Computed values

monoclinic Hf₄MoC₅ (space group C2/m, No. 12)
functional: DFT (r2SCAN)
unit-cell volume: 239.4 Å³
number of formula units Z: 2

trigonal AgCuAl (space group P3m1, No. 156)
functional: EAM (force field)
unit-cell volume (Z = 1): 46.09 Å³

orthorhombic GeO₂ (germanium dioxide) (space group Pbca, No. 61)
functional: DFT (PBEsol)
unit-cell volume: 235.1 Å³
number of formula units Z: 8

cubic Cu₃Al (space group Pm3̄n, No. 223)
functional: DFT (r2SCAN)
unit-cell volume: 97.82 Å³
number of formula units Z: 2

monoclinic RbInP (space group C2/m, No. 12)
functional: PET-MAD-S 1.6 (machine-learned potential)
unit-cell volume: 349.5 Å³
number of atoms in the cell: 12

monoclinic IrPt₄NiSi₄ (space group Pm, No. 6)
functional: DFT (r2SCAN)
unit-cell volume: 143.1 Å³
number of formula units Z: 1

Cs2AgMnF6 (space group I4/mmm)
functional: DFT (r2SCAN)
unit-cell volume: 348.8 Å³
number of atoms in the cell: 20

rhombohedral Zn₂Mg₂SeTe₃ (space group R3m, No. 160)
functional: vdW-DF-cx
unit-cell volume (hexagonal axes): 723.5 Å³
number of atoms in the cell: 24
volume per atom: 30.15 Å³

orthorhombic Fe₂Co₂Pd₄As₃P (space group Fmm2, No. 42)
functional: r2SCAN+rVV10
unit-cell volume: 640.6 Å³
number of formula units Z: 4

tetragonal Ag₂ClBr (space group I4̄2d, No. 122)
functional: GFN1-xTB (tight binding)
unit-cell volume: 474.2 Å³
number of formula units Z: 4

tetragonal Fe₅As₄ (space group I4/m, No. 87)
functional: OFR2
unit-cell volume: 255.2 Å³
number of atoms in the cell: 18

rhombohedral Ge₄Si (space group R3m, No. 160)
functional: GFN1-xTB (tight binding)
unit-cell volume (hexagonal axes): 715.8 Å³
number of atoms in the cell: 30

K2GaYO4 (space group P2/m)
functional: hybrid DFT (HSE06)
unit-cell volume: 112.8 Å³
number of atoms in the cell: 8
volume per atom: 14.11 Å³

orthorhombic Ga₃PAs₂ (space group Imm2, No. 44)
functional: SevenNet-l3i5 (machine-learned potential)
unit-cell volume (Z = 2): 271.8 Å³
volume per atom: 22.65 Å³

monoclinic Mg₂Pt (space group C2/c, No. 15)
functional: hybrid DFT (HSE06)
unit-cell volume (Z = 4): 201.7 Å³

Zr3CN2 (space group Immm)
functional: CHGNet 0.3.0 (machine-learned potential)
unit-cell volume (Z = 2): 150.6 Å³

Sc3RhNi2Ge3 (space group Amm2)
functional: DFT (r2SCAN)
unit-cell volume (18 atoms): 283.1 Å³

rhombohedral AuTaO₃ (space group R3̄c, No. 167)
functional: hybrid DFT (HSE06)
unit-cell volume (hexagonal axes, 30 atoms): 364.9 Å³

trigonal CaZn₂P₂ (space group P3̄m1, No. 164)
functional: optB88-vdW
unit-cell volume (5 atoms): 96.15 Å³
volume per atom: 19.23 Å³

monoclinic Cd₃ZnSSe₃ (space group Cm, No. 8)
functional: DFT (PBEsol)
unit-cell volume: 409.9 Å³
number of formula units Z: 2

trigonal CrHfWN₃ (space group P3m1, No. 156)
functional: TM
unit-cell volume: 60.23 Å³
number of atoms in the cell: 6

orthorhombic La₃IrO₇ (space group Cmcm, No. 63)
functional: SevenNet-0 (machine-learned potential)
unit-cell volume: 652.3 Å³
number of formula units Z: 4

rhombohedral Rb₁₀Au₄S (space group R3̄m, No. 166)
functional: DFT (r2SCAN)
unit-cell volume (hexagonal axes, 45 atoms): 2059 Å³
volume per atom: 45.75 Å³

trigonal In₆P₃As₂Sb (space group P3m1, No. 156)
functional: DFT (PBEsol)
unit-cell volume (12 atoms): 333.0 Å³

trigonal Hf₂Tl₂B (space group P3̄m1, No. 164)
functional: DFT (r2SCAN)
unit-cell volume (5 atoms): 102.0 Å³

Ta3VW2C3 (space group P3m1)
functional: r2SCAN+rVV10
unit-cell volume: 115.4 Å³
number of formula units Z: 1

tetragonal MnAlSi (space group I4mm, No. 107)
functional: DFT (r2SCAN)
unit-cell volume: 71.22 Å³
number of formula units Z: 2

monoclinic Co₄PtNi₃ (space group C2/m, No. 12)
functional: MACE-MPA-0 (machine-learned potential)
unit-cell volume (Z = 2): 187.5 Å³

tetragonal TaCo₃Al₂ (space group P4/mmm, No. 123)
functional: hybrid DFT (HSE06)
unit-cell volume: 71.85 Å³
number of formula units Z: 1

Mg3Se2Te (space group P-3m1)
functional: PBE+D3(BJ)
unit-cell volume (Z = 1): 133.9 Å³

trigonal Be₄Zn₂S₃Se₃ (space group P3m1, No. 156)
functional: HISS
unit-cell volume: 208.9 Å³
number of formula units Z: 1

tetragonal WCo₂Ni (space group I4/mmm, No. 139)
functional: DFT (PBEsol)
unit-cell volume (Z = 2): 90.60 Å³
volume per atom: 11.32 Å³